{"formula": "CrB-type tantalum monoboride", "xc": "TM", "unit cell volume (Z = 4) [Å³]": 89.27}
{"formula": "Si2CGe", "sg": "P3m1, #156", "xc": "PET-OMAD-S (machine-learned potential)", "cell volume V (Z = 1) [Å³]": 59.94}
{"formula": "cubic NaTaO3", "sg": "Pm-3m", "xc": "SCAN+rVV10", "volume of the conventional unit cell (5 atoms) [Å³]": 60.80, "volume per atom [Å³]": 12.16}
{"formula": "alpha-copper indium selenide", "xc": "PBEsol", "cell volume [Å³]": 386.1, "number of formula units Z": 4}
{"formula": "AlB2-type yttrium diboride", "xc": "PBE", "conventional cell volume (Z = 1) [Å³]": 36.38}
{"formula": "Ga4ON3", "sg": "P-43m, #215", "xc": "r2SCAN", "cell volume V (8 atoms) [Å³]": 94.88}
{"formula": "FeLi2F5", "sg": "Cm, #8", "xc": "r²SCAN+U", "cell volume (16 atoms) [Å³]": 170.4}
{"formula": "Zn2SiSe4", "sg": "I-42m, #121", "xc": "r2SCAN", "conventional cell volume [Å³]": 335.9, "number of atoms in the cell": 14}